compound; space group; method; result
IPTe; P63mc; vdW-DF3-opt2; "unit cell volume 176.0 Å³; number of atoms in the cell 6"
LuNi6Zn6; P6/mmm; GGA-PBE; unit cell volume (Z = 1) 175.6 Å³
CaCu2P2; P-3m1; r²SCAN; "unit cell volume 86.54 Å³; number of atoms in the cell 5; volume per atom 17.31 Å³"
LaLu2Pt2; P3m1; r²SCAN; "unit cell volume 124.5 Å³; number of atoms in the cell 5"
Ba2BiI2K; P-3m1; r2SCANh; "unit cell volume (6 atoms) 279.6 Å³; volume per atom 46.60 Å³"
Ba2MoSnAs4; P42/mcm; r²SCAN; unit cell volume (16 atoms) 462.7 Å³
Sc5RuS4; I4/m; r²SCAN; "unit cell volume 370.0 Å³; number of formula units Z 2"
Ga3Y2Zn; Imm2; r²SCAN; unit cell volume (12 atoms) 242.2 Å³